Calculated properties

At the r2SCAN level, orthorhombic SrZn$_{5}$Ga$_{7}$ (Imm2, #44) shows a spectral width of the hyperbolic regime of 0.00 eV and an interband ε$_{2}$ averaged over 800–2500 nm of 102.
According to r2SCAN, tetragonal Ta$_{2}$Be (I4/mcm, #140) has a spectral width of the hyperbolic regime of 0.00 eV and an interband ε$_{2}$ averaged over 800–2500 nm of 36.
At the r2SCAN level, La5Y2In (Fmm2) shows a spectral width of the hyperbolic regime of 0.00 eV and an interband ε$_{2}$ averaged over 800–2500 nm of 52.
At the r2SCAN level, rhombohedral RhCu$_{2}$Sn$_{4}$ (R-3m, #166) shows a spectral width of the hyperbolic regime of 0.00 eV and an interband ε$_{2}$ averaged over 800–2500 nm of 32.
According to r2SCAN+rVV10, monoclinic PdPt$_{2}$Bi$_{4}$ (C2/m, #12) has a spectral width of the hyperbolic regime of 0.00 eV and an interband ε$_{2}$ averaged over 800–2500 nm of 54.
According to r2SCAN, PdPt9In2 (P4/mmm) has a spectral width of the hyperbolic regime of 0.00 eV and an interband ε$_{2}$ averaged over 800–2500 nm of 60.
According to r2SCAN, Sr2Au3Al4Sb (P-4m2) has a spectral width of the hyperbolic regime of 0.00 eV and an interband ε$_{2}$ averaged over 800–2500 nm of 43.
According to r2SCAN, orthorhombic BaZn$_{5}$Ga$_{7}$ (Imm2, #44) has a spectral width of the hyperbolic regime of 0.00 eV and an interband ε$_{2}$ averaged over 800–2500 nm of 92.
At the r2SCAN level, monoclinic TiZn$_{13}$ (C2/m, #12) shows a spectral width of the hyperbolic regime of 0.00 eV and an interband ε$_{2}$ averaged over 800–2500 nm of 66.
According to r2SCAN, hexagonal Zr$_{6}$MnGe$_{2}$ (P-62m, #189) has a spectral width of the hyperbolic regime of 0.00 eV and an interband ε$_{2}$ averaged over 800–2500 nm of 45.
According to r2SCAN+rVV10, tetragonal ReOF$_{3}$ (P4$_{2}$/mnm, #136) has a spectral width of the hyperbolic regime of 1.05 eV and an interband ε$_{2}$ averaged over 800–2500 nm of 2.5.
According to r2SCAN, hexagonal CaRu$_{2}$Zn$_{3}$ (P6/mmm, #191) has a spectral width of the hyperbolic regime of 0.00 eV and an interband ε$_{2}$ averaged over 800–2500 nm of 35.
At the r2SCAN level, orthorhombic MgCo$_{2}$B$_{2}$ (Fddd, #70) shows a spectral width of the hyperbolic regime of 0.20 eV and an interband ε$_{2}$ averaged over 800–2500 nm of 29.
At the r2SCAN level, Sc2MgPd (P4/mmm) shows a spectral width of the hyperbolic regime of 0.00 eV and an interband ε$_{2}$ averaged over 800–2500 nm of 34.
At the r2SCAN level, tetragonal CaPt$_{4}$P$_{2}$ (P4$_{2}$/mnm, #136) shows a spectral width of the hyperbolic regime of 0.00 eV and an interband ε$_{2}$ averaged over 800–2500 nm of 41.
At the r2SCAN level, hexagonal Mg$_{3}$Ag$_{3}$AuZn$_{2}$ (P-62m, #189) shows a spectral width of the hyperbolic regime of 0.00 eV and an interband ε$_{2}$ averaged over 800–2500 nm of 58.
According to r2SCAN, rhombohedral Sc$_{4}$Rh$_{2}$AuIn (R-3m, #166) has a spectral width of the hyperbolic regime of 0.00 eV and an interband ε$_{2}$ averaged over 800–2500 nm of 22.
According to r2SCAN+rVV10, rhombohedral TlEuS$_{2}$ (R-3m, #166) has a spectral width of the hyperbolic regime of 0.00 eV and an interband ε$_{2}$ averaged over 800–2500 nm of 11.
According to r2SCAN, tetragonal La$_{2}$Pt$_{3}$CuGe$_{4}$ (P-4m2, #115) has a spectral width of the hyperbolic regime of 0.00 eV and an interband ε$_{2}$ averaged over 800–2500 nm of 29.
At the r2SCAN level, monoclinic Mg$_{2}$Pd$_{4}$Ga$_{3}$ (C2/m, #12) shows a spectral width of the hyperbolic regime of 0.00 eV and an interband ε$_{2}$ averaged over 800–2500 nm of 32.
At the r2SCAN level, orthorhombic TbNiGa (Pnma, #62) shows a spectral width of the hyperbolic regime of 0.00 eV and an interband ε$_{2}$ averaged over 800–2500 nm of 43.
According to r2SCAN, Ti3CSbN (P-3m1) has a spectral width of the hyperbolic regime of 0.00 eV and an interband ε$_{2}$ averaged over 800–2500 nm of 43.
At the r2SCAN level, tetragonal Sc$_{2}$IrAu (P4/mmm, #123) shows a spectral width of the hyperbolic regime of 0.00 eV and an interband ε$_{2}$ averaged over 800–2500 nm of 21.
At the r2SCAN level, La2Al3 (Fdd2) shows a spectral width of the hyperbolic regime of 0.00 eV and an interband ε$_{2}$ averaged over 800–2500 nm of 39.
At the r2SCAN level, rhombohedral La$_{2}$Al$_{17}$ (R-3m, #166) shows a spectral width of the hyperbolic regime of 0.00 eV and an interband ε$_{2}$ averaged over 800–2500 nm of 99.
According to r2SCAN, tetragonal BaAgIn$_{2}$Pb (I4mm, #107) has a spectral width of the hyperbolic regime of 0.00 eV and an interband ε$_{2}$ averaged over 800–2500 nm of 29.
At the r2SCAN level, monoclinic zinc monoarsenide (Cm, #8) shows a spectral width of the hyperbolic regime of 0.11 eV and an interband ε$_{2}$ averaged over 800–2500 nm of 4.2.
According to r2SCAN, hexagonal Sr$_{2}$Au$_{6}$Si$_{3}$ (P-62m, #189) has a spectral width of the hyperbolic regime of 0.00 eV and an interband ε$_{2}$ averaged over 800–2500 nm of 32.
According to r2SCAN, monoclinic RhPt$_{7}$B$_{3}$ (Cm, #8) has a spectral width of the hyperbolic regime of 0.00 eV and an interband ε$_{2}$ averaged over 800–2500 nm of 44.
At the r2SCAN+rVV10 level, orthorhombic indium monofluoride (Pnma, #62) shows a spectral width of the hyperbolic regime of 0.18 eV and an interband ε$_{2}$ averaged over 800–2500 nm of 1.1.
At the r2SCAN level, RhPd2Sn2 (Cmc21) shows a spectral width of the hyperbolic regime of 0.00 eV and an interband ε$_{2}$ averaged over 800–2500 nm of 33.
According to r2SCAN, SrMg3Au (P21/m) has a spectral width of the hyperbolic regime of 0.00 eV and an interband ε$_{2}$ averaged over 800–2500 nm of 43.